formula & space group & theory & remark & result \\
\hline
AlHg₂In₃Se₈ & C2, monoclinic & PW91 & - & unit cell volume (28 atoms) 821.7 Å³ \\
B1 cadmium sulphide & - & GGA-PBEsol & - & volume of the unit cell (8 atoms) 157.9 Å³; volume per atom 19.74 Å³ \\
GaC₅NH₅I₃ & P1̄, triclinic & r2SCAN+rVV10 & - & cell volume 553.8 Å³; number of atoms in the cell 30 \\
Al₃CuY₂ & P6₃/mmc, hexagonal & SevenNet-l3i5 (machine-learned potential) & - & cell volume V (Z = 2) 233.8 Å³; volume per atom 19.48 Å³ \\
TaMo2O6 & P42nm & r2SCAN+U+rVV10 & - & unit cell volume (18 atoms) 211.9 Å³; volume per atom 11.77 Å³ \\
AlGe₄In₇Li₄Sb₄ & R3m, rhombohedral & r2SCAN+rVV10 & - & conventional cell volume (hexagonal axes) 1543 Å³; number of atoms in the cell 60 \\
Ba₂₄CuHf₅O₃₆ & P1̄, triclinic & r2SCAN0 & - & unit cell volume 1184 Å³; number of atoms in the cell 66; volume per atom 17.94 Å³ \\
AsNaS₂ & P2₁/c, monoclinic & r2SCAN0 & - & conventional cell volume (Z = 4) 375.4 Å³ \\
Cu₂HfRb₂S₄ & C222, orthorhombic & HSE06 & - & cell volume V 449.4 Å³; number of formula units Z 2; volume per atom 24.97 Å³ \\
Re₄S₃Se₅ & P3m1, trigonal & rev-vdW-DF2 & - & unit cell volume 228.5 Å³; number of atoms in the cell 12 \\
Fe₃Ge₂Sn & P6/mmm, hexagonal & GGA-PBEsol & - & unit cell volume 87.46 Å³; number of formula units Z 1; volume per atom 14.58 Å³ \\
1T-ZrSe2 & P-3m1 & GFN1-xTB (tight binding) & doubtful: it relaxed to a cell whose proportions differ from the given one's by over 8% & conventional cell volume (Z = 1) 73.29 Å³ \\